Computed values

DFT-r2SCAN gives LaMg2Pt (Cmcm) a formation energy per atom of -0.75 eV per atom. EV93 gives a (11-20)-oriented surface of ordered In0.5Ga0.5P0.25Sb0.75 (P3m1) (10.8 Å film) a surface ionization energy of 4.41 eV. DFT-HSE06 gives V2Ga4O9 (P-3c1) a calculated direct band gap of 2.50 eV. DFT-HSE06 gives the (110) surface of CoPtCuAl5 (P4mm) (4.0 Å film) a total magnetic moment per atom of 0.22 μ_B/atom. DFT-r2SCAN gives Mg3CrN4 (Pmn21) a maximum phonon wavenumber of 905 cm⁻¹, a highest zone-center longitudinal optical phonon frequency of 905 cm⁻¹, an average phonon frequency of 442 cm⁻¹, a Debye temperature θD from the average phonon frequency of 847 K, a max. phononic bandgap width of 95 cm⁻¹ and a ZPE of 82.1 meV/atom. DFT-r2SCAN gives RhYC2 (Amm2) an average Bader volume of Y of 13.6 Å^3, an average Bader volume of Rh of 17.9 Å^3 and an average Bader volume of C of 10.9 Å^3. r2SCAN+U gives BaPu2O4 (Fd-3m) a V/N of 19.4 Å3/atom. DFT-r2SCAN predicts that Mn8Zr3Si (Cm) has a maximum sphere-projected spin moment of 3.19 μB.